## Rb2HgPtBr6 (space group Fm-3m)
r²SCAN+rVV10 results
highest NQR line (Br): 190 MHz

## A-site-ordered perovskite TmCu3Mn4O12
r²SCAN+U results
highest NQR line (O): 1.30 MHz

## Ba2ScAsO6 (space group Fm-3m)
r²SCAN results
highest NQR line (O): 2.07 MHz

## Ba2NiPaO6 (space group Fm-3m)
r²SCAN+U results
highest NQR line (O): 0.924 MHz

## Co5NiIr6 (space group Immm)
r²SCAN results
highest NQR line (Ni): 0.853 MHz